Computed values

formula; space group; case; functional; remark; result
Ba2MgBi2; #36; Ba interstitial (Ba_i); r²SCAN+rVV10 with HSE06 band edges; further charges may be stable; "transition level above valence band (+2/+1) 0.92 eV; transition level below conduction band (+2/+1) 0.03 eV; transition level above valence band (+1/0) 0.94 eV; transition level below conduction band (+1/0) 0.01 eV"
P63/mmc Mg(0001) on P4/mmm FePt(101); -; -; r²SCAN+rVV10; -; "work of separation 2.70 J/m²; shortest distance across 2.54 Å; contact potential -0.955 eV"